Calculated properties

Q: What does r2SCAN meta-GGA give for ordered W₀.₂₅Mo₀.₇₅Fe₂ (#156)?
A: The bulk modulus is 207 GPa.

Task: estimate the r2SCAN meta-GGA result for the 237Np Mössbauer spectrum of NpOsSi (Pnma).
Answer: isomer shift against NpAl2 (Np) -10 mm/s

Q: What does BLYP give for Sr2Ag2S2Se (C2/m) (remark: doubtful: it includes the strain energy of another functional's geometry)?
A: The formation energy is -1.3 eV/atom.

Task: estimate the r2SCAN meta-GGA result for Ag₄Au₃In (#71).
Answer: permittivity at 633 nm (ε1) -16 and permittivity at 633 nm (ε2) 4.9

Task: estimate the r2SCAN+rVV10 result for Ba₆N₃H₂Cl (#164).
Answer: electron mass (in the ab plane) 0.72 m_e and electron mass (along c) 1.0 m_e

Task: estimate the r2SCAN meta-GGA result for Ti₂PSe (#160).
Answer: reflectance (450 nm) 35 %, reflectance (550 nm) 42 %, reflectance (633 nm) 47 % and reflectance (650 nm) 49 %

Q: What does r2SCAN meta-GGA give for Sc₈PSe₃S₄ (#166)?
A: The plasma frequency is 3.67 eV, the rms Fermi velocity is 4.65 ×10⁵ m/s, the resistivity times mean free path is 18.3 ×10⁻¹⁶ Ω m², the lowest plasma frequency is 3.55 eV, the highest plasma frequency is 3.73 eV and the resistivity times mean free path along best axis is 17.8 ×10⁻¹⁶ Ω m².

Task: estimate the r2SCAN meta-GGA result for Li₃BiO₄ (#136).
Answer: energy above hull 0.0 meV/atom, cohesive energy 3.97 eV/atom, density 6.08 g/cm³ and formation energy with spin-orbit coupling -1.618 eV/atom

Task: estimate the r2SCAN meta-GGA result for Ba₂Ca₂Sb₂Se (#139).
Answer: hole mass (harmonic mean over directions) 0.488 m_e

Task: estimate the DFT (PBEsol) result for CuNb2Sb3 (P-4m2) (remark: without LO-TO splitting).
Answer: highest zone-center phonon frequency 229 cm-1

Task: estimate the r2SCAN+rVV10 result for Y₄SbPSe₂ (#10).
Answer: elastic constant (C44) 68.0 GPa, elastic constant (C55) 64.9 GPa, elastic constant (C66) 52.5 GPa, elastic constant (C15) -22.7 GPa, elastic constant (C25) 22.0 GPa and elastic constant (C35) 0.8 GPa

Task: estimate the r2SCAN meta-GGA result for GdNiBi (F-43m) (at 600 K).
Answer: cubic forces at classical thermal displacements percent of harmonic 21, four phonon percent of heat carrying phonons scattering 14 and tunnelling percent of conductivity 3

Q: What does r2SCAN+rVV10 with dielectric-dependent hybrid r2SCAN band edges give for a SiGe(110)/CuInS₂(110) junction (remark: not checked against measurements)?
A: The valence offset (film less substrate) is 0.81 eV and the conduction offset (film less substrate) is 0.67 eV.

Task: estimate the r2SCAN with HSE06 band edges result for Mo vacancy in Sr2MgMoO6 (I4/m) (in the growth that favours it most) (remark: further charges may be stable).
Answer: formation energy with Fermi level at valence band top (charge -2) 11.40 eV, formation energy with Fermi level at valence band top (charge -3) 14.12 eV, formation energy with Fermi level at valence band top (charge -4) 16.93 eV, formation energy with Fermi level at valence band top (charge -5) 19.32 eV and formation energy with Fermi level at valence band top (charge -6) 21.87 eV

Q: What does r2SCAN+U+rVV10 give for Cs₆Fe₂O₅ (#8)?
A: The gap slope with pressure is 126 meV/GPa, the theoretical gap slope with log volume is -4.02 eV, the theoretical least direct gap slope with log volume is -3.98 eV, the log moment slope with log volume is 0.12 and the hydrostatic bulk modulus is 32.0 GPa.

Q: What does DFT (PBEsol) give for As substituting for O (site 2 of 2) in PdSO4 (C2/c) (1 in 32)?
A: The substitution energy is 2.9 eV.

Task: estimate the r2SCAN meta-GGA result for ZrCrSi2 (Immm).
Answer: states at the Fermi level per eV per atom of its element (Zr 4d) 0.48, states at the Fermi level per eV per atom of its element (Cr 3d) 0.73 and states at the Fermi level per eV per atom of its element (Si 3p) 0.11

Task: estimate the r2SCAN meta-GGA result for a random alloy of CoAl₁₋ₓZrₓ (x = 0.767) (#221).
Answer: mean sizes of spin moments in atomic spheres (Co) 1.28 μB and mean sizes of spin moments in atomic spheres (Zr) 0.23 μB

Task: estimate the r2SCAN meta-GGA result for MgAlIO6 (P-31c).
Answer: electrons per atom (filled shells, Al 3p) 0.7, band centre from the valence band top (filled shells, Al 3p) -3.98 eV, electrons per atom (filled shells, I 5p) 1.4, band centre from the valence band top (filled shells, I 5p) -6.12 eV, electrons per atom (filled shells, O 2p) 5.1 and band centre from the valence band top (filled shells, O 2p) -2.42 eV

Q: What does HSE06 hybrid DFT give for Sn vacancy in chalcopyrite ZnSnN2 (I-42d)?
A: The transition level above valence band (+2/+1) is 1.14 eV, the transition level below conduction band (+2/+1) is 0.03 eV, the transition level above valence band (+1/0) is 1.17 eV and the transition level below conduction band (+1/0) is 0.00 eV.

Q: What does HSE06+SOC give for holes in La₂Bi₄O₉ (#5)?
A: The highest power factor over relaxation time (300 K) is 8.7 ×10¹⁰ W/(m K² s), the highest power factor over relaxation time (600 K) is 14 ×10¹⁰ W/(m K² s) and the highest power factor over relaxation time (900 K) is 16 ×10¹⁰ W/(m K² s).

Task: estimate the r2SCAN meta-GGA result for MgTi₂Pd₃ (#123).
Answer: lowest optical phonon at the zone centre (negative if imaginary) 76.91 cm⁻¹

Task: estimate the r2SCAN's bands fitted to HSE06's (with spin-orbit coupling) result for spinel CdGa2O4 (Fd-3m) (temperature: 300, bands: hse06, carriers: electrons, doping: 19).
Answer: band gap of the bands used, in HSE06 with spin-orbit coupling 3.40 eV

Task: estimate the HSE06+SOC result for electrons in Ca₂Bi₂O₇ (#74).
Answer: Seebeck coefficient at 600 K (doping 1e+18 per cm³) -430 μV/K, Seebeck coefficient at 600 K (doping 1e+19 per cm³) -238 μV/K and Seebeck coefficient at 600 K (doping 1e+20 per cm³) -84 μV/K

Task: estimate the r2SCAN+U result for Mn(PO₄)F (#2) (at 600 K).
Answer: median free path (heat carriers) 17 nm, median speed (heat carriers) 3.8 km/s and median lifetime (heat carriers) 4.1 ps

Task: estimate the PBEsol+DMFT result for ZrCo2As2 (I4/mmm).
Answer: largest lasting moment of a d shell in the paramagnet 0.343 μB, largest instantaneous moment of a d shell 1.366 μB and mass enhancement of the quasiparticles 1.591

Q: What does r2SCAN+SOC give for electrons in Cs₂PdI₂Cl₄ (#139) (remark: The undoped crystal's own electrons and holes change the coefficient by 10 μV/K or more up to 10¹⁹ per cm³ at 900 K, and the second set's often at heavier doping and lower temperature too. Those values hang on the gap, and on giving electrons and holes the same relaxation time. r2SCAN usually makes a gap too narrow. HSE06 gives these bands a gap of 1.30 eV)?
A: The highest power factor over relaxation time (with a coefficient of at least 100 microvolt per K, 300 K) is 21 ×10¹⁰ W/(m K² s).

Q: What does r2SCAN meta-GGA give for cadmium selenide (CdSe) (#152) (remark: without LO-TO splitting)?
A: The highest zone-center phonon frequency is 200 cm-1.

Q: What does r2SCAN+rVV10 give for La4Bi2N2S (C2/m)?
A: The electrons per atom (filled shells, La 5d) is 1.6, the band centre from the Fermi level (filled shells, La 5d) is -2.84 eV, the electrons per atom (filled shells, La 4f) is 0.2, the band centre from the Fermi level (filled shells, La 4f) is -2.12 eV, the electrons per atom (filled shells, Bi 6s) is 1.7 and the band centre from the Fermi level (filled shells, Bi 6s) is -10.52 eV.

Q: What does r2SCAN+rVV10 give for Y4GeSbTe2 (P2/m)?
A: The states at the Fermi level is 0.25 per eV per atom.

Q: What does vdW-DF3-opt2 give for H₄SnAs₂F₂ (#12) (remark: doubtful: it includes the strain energy of another functional's geometry)?
A: The formation energy is -0.6 eV/atom.

Task: estimate the r2SCAN meta-GGA result for sodium hexafluoroaluminate (Na₃AlF₆) (#14).
Answer: hole mass (at 3° from the normal to the ab plane) 20 m_e